DFT results

According to DFT-r2SCAN, rhombohedral intermetallic Cu3Sn4 (space group R-3m) has a calculated band gap of 0.00 eV. According to DFT-r2SCAN, orthorhombic intermetallic FeNi2 (space group Cmcm) has a calculated band gap of 0.00 eV. According to DFT-PBEsol, rhombohedral B4PAs2Sb (space group R3m) has a calculated band gap of 0.45 eV. At the GW (G0W0@HSE06) level, In4Sb3P (space group Pmm2) shows a calculated band gap of 0.28 eV. At the DFT-PBEsol level, tetragonal intermetallic FeCu8 (space group I4/mmm) (remark: not the ground state) shows a calculated band gap of 0.00 eV. At the DFT (LDA) level, monoclinic ordered Cd0.2Hg0.8S (space group Cm) shows a calculated band gap of 0.00 eV. At the DFT-HSE06 level, rhombohedral ordered In0.5Al0.5N (space group R3m) shows a calculated band gap of 1.94 eV. As measured, In0.5Al0.5N (alloy, wurtzite, P63mc) has an optical gap of 2.56 eV (film, sputtered on sapphire, degenerate n-type 10^20-10^21 cm-3, Burstein-Moss shifted). According to DFT-r2SCAN, orthorhombic HfAsTe (space group Immm) has a calculated band gap of 0.00 eV. At the DFT-r2SCAN level, orthorhombic intermetallic Mg8PdSn2 (space group Immm) shows a calculated band gap of 0.00 eV. At the DFT-r2SCAN level, orthorhombic nickel rhodium selenide (NiRh2Se2) (space group Ibam) shows a calculated band gap of 0.00 eV. At the DFT-HSE06 level, monoclinic AgCuCdSiSe4 (space group Pc) shows a calculated band gap of 1.46 eV. At the DFT-r2SCAN level, tetragonal nickel aluminum antimonide (Ni5AlSb) (space group P4/mmm) shows a calculated band gap of 0.00 eV.